First-principles data

Within PET-OMAD-S (machine-learned potential), AgSr3 in Pm-3m, no. 221 (remark: doubtful: the cell and its end members may not have kept one structure) is found to have a mixing enthalpy (reference states: Sr and Ag, both in space group Fm-3m) of 69.07 meV atom⁻¹.